Computed values

Crystal, Symmetry, Method, Result
Ca3Cu2Sn2P4, P-3m1, r²SCAN+rVV10, unit cell volume 236.9 Å³; number of formula units Z 1
Ag2ScGaS4, I-42m, PBEsol, unit cell volume 352.6 Å³; number of atoms in the cell 16; volume per atom 22.04 Å³
Na2Gd7C4F7, R-3m, PBE, unit cell volume (hexagonal axes) 981.0 Å³; number of atoms in the cell 60
In2PAs, P-4m2, PBE+D3(BJ), unit cell volume 108.1 Å³; number of atoms in the cell 4